DFT results

We ran r²SCAN on CuAuSi2 (space group P2/m) and found that its second-order elastic constant C11 is 114 GPa, its second-order elastic constant C12 is 59.5 GPa, its second-order elastic constant C13 is 72.1 GPa, its second-order elastic constant C22 is 305 GPa, its second-order elastic constant C23 is 109 GPa and its second-order elastic constant C33 is 176 GPa. When Cs2PtTe2 (space group Immm) is calculated with r²SCAN+rVV10, the average Cs Bader charge is 0.74 e, the average Pt Bader charge is -0.51 e and the average Te Bader charge is -0.49 e. We ran r²SCAN on Sc4CuO7 (space group C2/m) and found that its average volume per atom is 11 Å³ per atom. When ZnBe4Se2Te3 (space group I-4m2) is calculated with MACE-MPA-0 (machine-learned potential), the heat of formation is -0.5 eV atom⁻¹. We ran r²SCAN with spin–orbit coupling on hole carriers in 1:2 ordered perovskite barium calcium tantalate and found that its peak relaxation-time-normalized power factor at room temperature is 32 ×10¹⁰ W/(m K² s), its peak relaxation-time-normalized power factor at 600 K is 46 ×10¹⁰ W/(m K² s) and its peak relaxation-time-normalized power factor at 900 K is 51 ×10¹⁰ W/(m K² s). When K3LiMg4Te4Cl4 (space group P-43m) is calculated with derived from HSE06, and from the study of self-trapping (r²SCAN+rVV10, with the carrier's self-interaction removed), with any spin-orbit correction, the theoretical band gap (including any spin-orbit correction) minus the self-trapped hole level depth is 2.08 eV. When NaHoSe2 (space group R-3m) (at 600 kelvin) is calculated with r²SCAN+rVV10, the a-axis κph within one 100 nm crystallite is 2.0 W m⁻¹ K⁻¹, the single-grain lattice thermal conductivity κl (b axis, 100 nm grain) is 2.0 W m⁻¹ K⁻¹ and the single-grain lattice thermal conductivity κl (c axis, 100 nm grain) is 0.70 W m⁻¹ K⁻¹. We ran r²SCAN on BaNpO4(OH)·H2O (space group P-1) and found that its mean on-site interatomic force constant (IFC) for Ba is 94 N/m, its mean on-site interatomic force constant (IFC) for Np is 883 N/m, its mean on-site interatomic force constant (IFC) for O is 271 N/m and its mean on-site interatomic force constant (IFC) for H is 266 N/m. We ran PBEsol+DMFT at 600 K with a fixed double counting on Mn3SiC (space group R-3m) and found that its magnetic-ion character at the poorer band edge in DMFT, set to 0 if gapless or if a wide band determines the gap is 0.00 % and its mean persistent Mn moment (DMFT) is 1.89 μ_B. When a self-trapped hole (STH) in antifluorite disodium selenide is calculated with r²SCAN+rVV10, the self-trapping energy is 0.22 eV, the level energy relative to the VBM (E − E_VBM) is 0.65 eV, the energy cost of the lattice distortion is 0.43 eV and the migration barrier is 0.05 eV. When Al2GeS4 (space group C2/m) is calculated with r²SCAN with spin–orbit coupling, the SOC-corrected r2SCAN band gap is 0.59 eV. When lanthanum tritelluride (space group Cmcm) is calculated with HSE06 with spin–orbit coupling, the σc/τ (undoped, 300 K) is 1100 ×10¹⁸ per Ω m s, the σc/τ (undoped, 600 K) is 1100 ×10¹⁸ per Ω m s and the σc/τ (undoped, 900 K) is 1100 ×10¹⁸ per Ω m s. We ran r²SCAN on Y4MgZn2Ga (space group R-3m) and found that its ħω_p is 3.05 eV, its rms Fermi velocity ⟨v_F²⟩^(1/2) is 3.27 ×10⁵ m/s, its ρ·λ is 19.5 ×10⁻¹⁶ Ω m², its lowest Drude plasma frequency is 2.94 eV, its largest principal plasma frequency is 3.11 eV and its best-axis ρλ is 18.7 ×10⁻¹⁶ Ω m². When Sr2ScTaO6 (space group P21/c) is calculated with r²SCAN, the shear modulus G is 91.3 GPa, the modulus of elasticity is 231 GPa, the Poisson's ratio ν is 0.27, the density is 6.30 g/cm3, the bulk modulus of elasticity is 165 GPa and the AU is 0.03. When Cu2RhF6 (space group Pnnm) is calculated with r²SCAN+U, the theoretical energy gap Eg in the insulating spin channel is 2.52 eV. When nickel tungsten oxide (space group C2/m) is calculated with r²SCAN+U, the average frequency weighted by the Ni partial VDOS is 227 cm⁻¹, the average frequency weighted by the W partial VDOS is 205 cm⁻¹ and the average frequency weighted by the O partial VDOS is 479 cm⁻¹. When Zr4AuInN2 (space group P-6m2) is calculated with r²SCAN, the Vzz(In) is -26.0 ×10²¹ V/m², the indium electric field gradient (EFG) asymmetry parameter is 0.00, the absolute value of eQV_zz/h at the indium nucleus is 486 MHz, the highest zero-field quadrupole resonance frequency of the In nuclei is 81.0 MHz, the Vzz(N) is -0.47 ×10²¹ V/m² and the nitrogen electric field gradient (EFG) asymmetry parameter is 0.00. When Cr6MnFe (space group P4/mmm) is calculated with r²SCAN, the mean Cr Bader volume is 12.5 Å3, the mean Mn Bader volume is 13.1 Å3 and the mean Fe Bader volume is 14.1 Å3. When Sr2Tc2Ge2N (space group C2/m) is calculated with r²SCAN, the mean Sr Bader volume is 18.7 Å3, the mean Tc Bader volume is 19.6 Å3, the mean Ge Bader volume is 25.7 Å3 and the mean N Bader volume is 14.1 Å3. We ran r²SCAN+SOC on AuIn2 (space group P63/mmc) and found that its theoretical Eg is 0.0 eV. Experimentally, AuIn2 (Fm-3m) has a band gap of 0 eV (a metal, no gap). When 2H-moly disulfide is calculated with r²SCAN+rVV10, the bulk modulus B is 58 GPa. Experiment gives it a bulk modulus of 53.4 GPa. We ran r²SCAN on MgMnCu4In2 (space group P4/mmm) and found that its reflectance at a wavelength of 450 nm is 54 %, its reflectance at a wavelength of 550 nm is 55 %, its reflectance at a wavelength of 633 nm is 55 % and its reflectance at a wavelength of 650 nm is 55 %. We ran r²SCAN+U on K3NpMo2O10 (space group P-1) and found that its mean K Bader volume is 20.2 Å3, its mean Np Bader volume is 15.8 Å3, its mean Mo Bader volume is 11.0 Å3 and its mean O Bader volume is 18.1 Å3. When V3WAl (space group P-1) is calculated with r²SCAN, the occupation n_3d per V atom is 4.0, the vanadium 3d band centre (filled states only, Fermi level at zero) is -1.48 eV, the occupation n_5d per W atom is 5.1, the tungsten 5d band centre (filled states only, Fermi level at zero) is -2.51 eV, the occupation n_3p per Al atom is 2.5 and the aluminum 3p band centre (filled states only, Fermi level at zero) is -3.24 eV.